{"formula": "orthorhombic AlPdRuSc", "sg": "Pmmm", "xc": "r²SCAN", "interband ε2 (3 eV)": 13, "interband ε2 (5 eV)": 10}
{"formula": "cubic ZnAuScY", "sg": "F-43m", "xc": "r²SCAN", "interband ε2 (3 eV)": 10, "interband ε2 (5 eV)": 7.8}
{"formula": "tetragonal Ni9Ti2Sb", "sg": "P4/mmm", "xc": "r²SCAN", "interband ε2 (3 eV)": 19, "interband ε2 (5 eV)": 7.8}
{"formula": "trigonal Nb10Ge6S", "sg": "P-31m", "xc": "r²SCAN", "interband ε2 (0.5 eV)": 92, "interband ε2 (0.75 eV)": 69, "interband ε2 (1 eV)": 49, "interband ε2 (1.25 eV)": 38, "interband ε2 (1.5 eV)": 34, "interband ε2 (2 eV)": 21}